NaLiTlPO4 in I-4 by MACE-MPA-0 (machine-learned potential) => conventional cell volume (Z = 2) 223.6 Å³
In2AsP in P-4m2, tetragonal by PET-OMAD-S (machine-learned potential) => conventional cell volume (4 atoms) 107.1 Å³
W3MoS7Te in P3m1, trigonal by optB86b-vdW => conventional cell volume 225.3 Å³, number of formula units Z 1, volume per atom 18.77 Å³
Ca2YNi6Zn9 in P6/mmm by DFT-r2SCAN => conventional cell volume (18 atoms) 276.3 Å³
PH4Br in P4/nmm, tetragonal by r2SCAN+D3(BJ) => conventional cell volume 152.6 Å³, number of atoms in the cell 12
In4TeSe2S in Cm, monoclinic by DFT-PBE => conventional cell volume (16 atoms) 473.4 Å³
NiSe (nickel selenide) in P4/nmm, tetragonal by DFT (LDA) => conventional cell volume (4 atoms) 62.99 Å³
Ag4GeSe2S2 in P-421m, tetragonal by SevenNet-0 (machine-learned potential) => conventional cell volume (18 atoms) 418.1 Å³
TaVS5 (tantalum vanadium sulfide) in I4mm, tetragonal by PET-MAD-S 1.6 (machine-learned potential) => conventional cell volume (14 atoms) 442.2 Å³, volume per atom 31.59 Å³
NbP in P-6m2 by DFT-PBE => conventional cell volume (2 atoms) 32.05 Å³
LiSi2N3 in Cmc21, orthorhombic by DFT-HSE06 => conventional cell volume (Z = 4) 231.6 Å³, volume per atom 9.650 Å³
Si in C2/c, monoclinic by DFT-PBE => conventional cell volume 286.2 Å³, number of atoms in the cell 16
Sr3Hf2NbO9 (strontium hafnium niobium oxide) in P-3m1, trigonal by DFT-PBEsol => conventional cell volume (Z = 1) 202.2 Å³
GeSe2 in P-3m1, trigonal by PBE+D3(BJ) => conventional cell volume (Z = 1) 66.66 Å³
Sc-Ir-Zn compound Sc3Ir2Zn in P4/mmm, tetragonal by DFT-PBEsol => conventional cell volume 100.6 Å³, number of formula units Z 1, volume per atom 16.76 Å³
PuTcPH2 in Cmcm by DFT-r2SCAN => conventional cell volume (20 atoms) 236.0 Å³
Sc-Ir compound Sc2Ir in Pnma, orthorhombic by DFT-r2SCAN => conventional cell volume 239.3 Å³, number of atoms in the cell 12, volume per atom 19.94 Å³
Hf2S4BrCl3 in P1 by rVV10 => conventional cell volume 243.0 Å³, number of formula units Z 1, volume per atom 24.30 Å³
LaInO3 (lanthanum indium oxide) in Imma, orthorhombic by PET-OMat-S (machine-learned potential) => conventional cell volume (Z = 4) 291.6 Å³
Ba24NiZr5O36 (barium nickel zirconium oxide) in P-3, trigonal by DFT-r2SCAN => conventional cell volume (66 atoms) 1199 Å³
NbTaCN in P-3m1, trigonal by DFT-HSE06 => conventional cell volume 89.21 Å³, number of atoms in the cell 8, volume per atom 11.15 Å³
Cu5Cr2O10 in P-1 by r2SCAN+U => conventional cell volume (Z = 1) 201.4 Å³
Ti5VAl2C4 in P-3m1 by MACE-MPA-0 (machine-learned potential) => conventional cell volume 149.6 Å³, number of formula units Z 1
Hg3SSe2 in P3m1 by DFT-PBEsol => conventional cell volume (12 atoms) 334.1 Å³, volume per atom 27.85 Å³
Cs3LuH6 (cesium lutetium hydride) in P-1, triclinic by DFT-HSE06 => conventional cell volume (Z = 2) 487.4 Å³, volume per atom 24.37 Å³
AgAuAlAsS4 in P1 by DFT-PBEsol => conventional cell volume (8 atoms) 167.5 Å³
LaScAl2O6 (lanthanum scandium aluminum oxide) in R32, rhombohedral by SevenNet-l3i5+D3(BJ) (machine-learned potential) => conventional cell volume (hexagonal axes, 30 atoms) 308.0 Å³
NaPbRhH6 in F-43m by SCAN => conventional cell volume 400.6 Å³, number of atoms in the cell 36
Ti14W4B4C17 in R-3m by DFT-PBEsol => conventional cell volume (hexagonal axes, Z = 3) 1130 Å³
Na-Bi compound NaBi2 in Fd-3m, cubic by PBE+D3 => conventional cell volume 830.1 Å³, number of atoms in the cell 24
layered perovskite TiLaNaO4 by DFT-r2SCAN => conventional cell volume (Z = 2) 185.1 Å³
scheelite NbLuO4 in I41/a, tetragonal by DFT-HSE06 => conventional cell volume (24 atoms) 286.4 Å³, volume per atom 11.93 Å³